compound & symmetry & functional & result \\
\hline
TaCuAl & Amm2 & the RPA on formation and cohesion (on r2SCAN's orbitals) & cohesive energy by the RPA 5.09 eV per atom; formation energy by the RPA -0.241 eV per atom \\
NaTeF$_{5}$ & Pnma & the RPA on formation and cohesion (on r2SCAN's orbitals) & cohesive energy by the RPA 3.41 eV per atom; formation energy by the RPA -2.43 eV per atom \\
Heusler Ni2TiGa & Fm-3m & the RPA on formation and cohesion (on r2SCAN's orbitals) & cohesive energy by the RPA 4.50 eV per atom \\
YTcI & R$\bar{3}$m & the RPA on formation and cohesion (on r2SCAN's orbitals) & cohesive energy by the RPA 4.94 eV per atom; formation energy by the RPA -0.81 eV per atom \\
MgB$_{2}$C$_{2}$ & Cmce & the RPA on formation and cohesion (on r2SCAN's orbitals) & cohesive energy by the RPA 5.61 eV per atom; formation energy by the RPA -0.26 eV per atom \\